Compound, Symmetry, System, Functional, Remark, Result
SrPd2Al, P63/mmc, -, DFT-PBEsol, -, elastic modulus C33 72.30 GPa; elastic modulus C44 23.06 GPa; Poisson's ratio (Hill) 0.291; polycrystalline longitudinal sound velocity 3.954 km/s; transverse wave speed cT in a polycrystalline solid 2.147 km/s; Debye temperature ΘD from the average sound velocity 257.1 K
Sn2GaCa, P4/mmm, -, DFT-r2SCAN, -, "real part of the relative permittivity at 633 nm -26; optical dielectric constant (imaginary part, 633 nm) 26"
AuCaO2, C2/m, in the SrAuO2 lattice, DFT-r2SCAN, without LO-TO splitting, highest optical phonon frequency at Γ 550 1/cm
YZr5, Cm, -, DFT-r2SCAN, -, average QTAIM atomic volume of Y 18.9 Å3; average QTAIM atomic volume of Zr 25.8 Å3
ScCrCl6, C2, -, r2SCAN+U+rVV10, -, me* at 5° from [101] 3.1 m₀; me*[010] 9.4 m₀; me* at 5° from [10−1] 30 m₀
Ca3Pt3CuAs4, Pmmm, -, DFT-r2SCAN, -, 5d-projected electron count per Pt site in the occupied bands 9.1; EF-referenced center of mass of the occupied Pt 5d partial DOS -3.63 eV; 3d-projected electron count per Cu site in the occupied bands 9.7; EF-referenced center of mass of the occupied Cu 3d partial DOS -3.26 eV; 4s-projected electron count per As site in the occupied bands 1.7; EF-referenced center of mass of the occupied As 4s partial DOS -11.87 eV
NiCsO2, C2/m, temperature: 300, Boltzmann equation in the hybrid HSE06, without scattering by spins, "HSE06-BTE ⟨κl⟩ at 300 K 3.65 W/(m K); κL along the lowest-κ direction at 300 K (HSE06, BTE) 0.70 W/(m K); highest-to-lowest directional ratio of lattice thermal conductivity κl at 300 K obtained by solving the BTE with HSE06 13.59"
HgNaCl3, Pnma, -, r2SCAN+rVV10 shifted to the HSE06 gap, -, "refractive index along the a axis at 589 nm 1.81; refractive index along the b axis at 589 nm 1.77; n (E ∥ c, λ = 589 nm) 1.95"
Ba3Si6O12N2, P-3, -, DFT-r2SCAN, -, elastic constant C11 178 GPa; elastic constant C12 58.7 GPa; elastic constant C13 32.9 GPa; elastic constant C33 117 GPa; elastic constant C44 40.8 GPa; elastic constant C14 14.7 GPa
YAu4, I4/m, -, DFT-r2SCAN, -, shear modulus 27.5 GPa; Young's modulus of elasticity 76.9 GPa; Poisson's ratio 0.40; ρ 15.2 g/cc; hydrostatic bulk modulus 124 GPa; elastic anisotropy index Aᵁ 1.6
monoclinic ZnP2, -, "(001) surface plane, P-terminated, with P and ZnP beneath, from the bulk band edges", DFT-r2SCAN, -, surface ionization potential (IP) 5.2 eV
PtMn3, I4/mmm, "(001) surface plane, terminated by 2 Mn, with MnPt beneath", DFT-r2SCAN, -, work function Φ 4.0 eV
wurtzite AlN, P63mc, Be on Al's site next to interstitial H, DFT-HSE06, -, transition level (0/2-) above Ev 4.44 eV; transition level (0/2-) below Ec 1.16 eV
CuKCl2, R-3m, -, r2SCAN+rVV10, -, energy spacing of the two uppermost valence bands 0.00 eV
CsMnN2, Cmce, -, DFT-r2SCAN, -, mean-field ordering temperature 732 K; TCW -197 K; energy span of the magnon dispersion 489 meV
VW4O12, Fmmm, -, r2SCAN+U, -, E_f -2.1 eV/atom